DFT results

| Compound | Case | Functional | Remark | Result |
|---|---|---|---|---|
| amorphous HfSiO4 | Sb on Hf's site, mean over sites | HSE06 | this method failed its lab check; a learned potential made the glass | effective correlation energy U for charge state 0 -0.72 eV |
| glassy Al2O3 | C on the O site, mean across sites | HSE06 | this method failed its lab check; a learned potential made the glass | effective correlation energy U for charge state +1 0.13 eV; effective correlation energy U for charge state 0 0.14 eV; effective correlation energy U for charge state -1 1.29 eV |
| glassy La2Si2O7 | Sn on the Si site, mean across sites | HSE06 | this method failed its lab check; a learned potential made the glass | effective correlation energy U for charge state -1 -0.91 eV |
| glassy AlN | Ag in an interstitial position, mean across sites | HSE06 | this method failed its lab check in oxides; a learned potential made the glass; only 3 of 6 sites gave a value | effective correlation energy U for charge state 0 -0.12 eV |
| amorphous GeO2 | Cu on Ge's site, mean over sites | HSE06 | this method failed its lab check; a learned potential made the glass; only 1 of 6 sites gave a value | effective correlation energy U for charge state -1 1.25 eV |
| amorphous SnO2 | Mo on Sn's site, mean over sites | HSE06 | this method failed its lab check; a learned potential made the glass | effective correlation energy U for charge state +1 0.77 eV |